{"compound": "ordered CdGeP0.5As1.5", "space_group": "#5", "system": "on the lattice of Hg2Ge2PAs3", "method": "DFT-r2SCAN", "average distance from each atom to its closest neighbor [Å]": 2.454, "mean distance d_avg of the 4 nearest atoms from the Cd site [Å]": 2.631}
{"compound": "Ag2HgSiS4", "space_group": "#31", "system": "(010) surface plane, Ag2S2-terminated, with SiS beneath, from the bulk band edges", "method": "DFT-HSE06", "E_vac − E_CBM [eV]": 4.33}
{"compound": "Ag2NiGaF8", "space_group": "#10", "method": "r2SCAN+U", "bulk modulus B [GPa]": 43}
{"compound": "Ge(001) covered by Cu2As", "method": "DFT-r2SCAN", "specific interface energy γ_i [J m-2]": 0.05}